r2SCAN+rVV10 with HSE06 band edges gives C on O's site in Te2O3F2 (P-1) (site 2i at 0.01 0.87 0.7, in the growth that favours it most) (remark: further charges may be stable) a formation energy (charge +4, Fermi level at VBM) of -3.56 eV, a formation energy (charge +3, Fermi level at VBM) of -2.01 eV, a formation energy (charge +2, Fermi level at VBM) of -0.39 eV, a formation energy (charge +1, Fermi level at VBM) of 2.30 eV, a formation energy (charge 0, Fermi level at VBM) of 5.36 eV and a formation energy (charge -1, Fermi level at VBM) of 7.84 eV.
r2SCAN+rVV10 with HSE06 band edges predicts that Mg vacancy in MgCdTe2 (Pmn21) (in the growth that favours it most) (remark: further charges may be stable) has a formation energy (charge +3, Fermi level at VBM) of 1.82 eV, a formation energy (charge +2, Fermi level at VBM) of 1.51 eV, a formation energy (charge 0, Fermi level at VBM) of 2.17 eV, a formation energy (charge -1, Fermi level at VBM) of 2.56 eV and a formation energy (charge -2, Fermi level at VBM) of 3.60 eV.